According to r2SCAN, GaCrIr2 in No. 123 has a Vzz(Cr) of -1.20 ×10²¹ V/m², a quadrupole asymmetry parameter for chromium of 0.00, a magnitude of CQ(Cr) of 4.35 MHz, a maximum chromium nuclear quadrupole resonance (NQR) frequency of 2.17 MHz, a Vzz(Ga) of -3.20 ×10²¹ V/m² and a quadrupole asymmetry parameter for gallium of 0.00. According to r²SCAN with HSE06 band edges, oxygen on the arsenic site (O_{As}) in loellingite iron diarsenide (defect formation energy minimized over growth conditions) has a defect formation energy at mid-gap of 2.46 eV. According to r²SCAN+U, Ba2VOF6 in Cc has an energy above hull (E_hull) of 0.0 meV atom⁻¹ and a density of 4.96 g/cm^3. According to r2SCAN, Ba2SrSi6O12N2 in P-3 (at 600 K) has a κL,a of 2.2 W/(m K), a lattice thermal conductivity along the b axis of 2.2 W/(m K) and a c-axis phonon thermal conductivity kph of 1.1 W/(m K). According to HSE12s, the AgIr2Mg6(0001) surface in No. 164 (8.5-Å-thick slab) has an electronic density of states near the Fermi level (within about 0.2 eV) of 0.275 states/eV per atom. According to r²SCAN+U, La2AlVO6 in P21/c has a largest local spin moment inside an integration sphere of 1.48 μB, an average spin splitting in the highest 1 eV of occupied states of 0.005 eV, a mean spin-splitting energy over the first 1 eV of the unoccupied bands of 0.002 eV and an energy difference E_non-AM − EAM between the most stable non-altermagnetic and altermagnetic orders of 2.4 meV per magnetic atom. According to diffusion Monte Carlo on cohesion (with LDA's fixed nodes, against r²SCAN), MgZrN2 in I41/amd has a ΔE_coh (DMC − DFT) of 0.09 eV atom⁻¹. According to r2SCAN, KSrBe2B2O6F in No. 176 (at T = 300 K) has a phonon frequency below which 50% of the heat is carried for a grain size of 100 nm of 130 cm^-1 and a phonon frequency below which 90% of the heat is carried for a grain size of 100 nm of 594 cm^-1. According to r²SCAN+U+rVV10, Tl2MnBr5 in Cm has an average net Bader charge per Tl atom of 0.73 e, an average net Bader charge per Mn atom of 1.37 e and an average net Bader charge per Br atom of -0.57 e. According to r²SCAN+U, Ho2CuS2O14Te2 in No. 2 (remark: 4f levels left out) has an energy above hull (E_hull) of 0.0 meV atom⁻¹, a density of 5.61 g/cm^3, a net moment of the non-4f electrons of 0.00 μB per formula unit and an E_form (SOC) of -2.093 eV atom⁻¹. According to r2SCAN, RhCaSb2 in No. 129 has a number of electrons in occupied 4d states per Rh atom of 8.5, a Rh 4d-band center vs. EF (occupied states) of -2.85 eV, a number of electrons in occupied 5s states per Sb atom of 1.7, a Sb 5s-band center vs. EF (occupied states) of -9.55 eV, a number of electrons in occupied 5p states per Sb atom of 3.7 and a Sb 5p-band center vs. EF (occupied states) of -3.09 eV. At the BLYP level, β-germanium nitride shows a lattice parameter a of 8.200 angstrom and a length of lattice vector c of 3.144 angstrom. When it is measured, a = 8.028, c = 3.077 Å (β).